Computed values

When VCsOBrCl3 (space group No. 1) is calculated with r2SCAN, the highest zone-center phonon frequency of the computed cell is 1064 cm⁻¹ and the excess enthalpy over a mechanical mixture of C2 CsVOCl4 and C2 CsVOBr4 is 1.977 meV atom⁻¹.

When HfMgGeO5 (space group No. 36) is calculated with r2SCAN, the highest zone-center phonon frequency of the computed cell is 779.1 cm⁻¹ and the excess enthalpy over a mechanical mixture of Cmcm MgGe2O5 and Cmcm MgHf2O5 is 38.84 meV atom⁻¹.

When L11 PdAg (space group R-3m) is calculated with EAM (force field), the highest zone-center phonon frequency of the computed cell is 170.6 cm⁻¹.

We ran HSE06 on NbNiGa (space group F-43m) and found that its highest zone-center phonon frequency of the computed cell is 271.8 cm⁻¹.

We ran LDA on Ga2PSb (space group I-42d) and found that its highest zone-center phonon frequency of the computed cell is 363.4 cm⁻¹.

When ordered CdBr0.25Cl1.75 (space group No. 6) is calculated with r2SCAN+D3(BJ), the highest zone-center phonon frequency of the computed cell is 239.3 cm⁻¹ and the excess enthalpy over a mechanical mixture of R-3m CdBr2 and R-3m CdCl2 is 1.853 meV atom⁻¹.

We ran r2SCAN on Sr2OBr2 (space group No. 72) and found that its highest zone-center phonon frequency of the computed cell is 473.1 cm⁻¹.

When CrV3Se8 (space group No. 164) is calculated with rVV10 (remark: doubtful: the cells may be in different spin or electronic states, so their differences needn't come from the stated change), the highest zone-center phonon frequency of the computed cell is 294.1 cm⁻¹ and the largest atomic spin magnetic moment is 2.322 μ_B.

We ran r2SCAN on Zn2ScSbS3O3 (space group No. 1) and found that its highest zone-center phonon frequency of the computed cell is 583.8 cm⁻¹.

We ran r2SCAN on WSc2Y4O12 (space group No. 1) and found that its highest zone-center phonon frequency of the computed cell is 814.4 cm⁻¹ and its excess enthalpy over a mechanical mixture of R-3 Sc6WO12 and R-3 Y6WO12 is 11.62 meV atom⁻¹.

When Cs2ThBr6 (space group P-3m1) is calculated with r2SCAN, the highest zone-center phonon frequency of the computed cell is 186.8 cm⁻¹.

We ran PBEsol on MgInI2Cl (space group P4/mmm) and found that its highest zone-center phonon frequency of the computed cell is 374.9 cm⁻¹.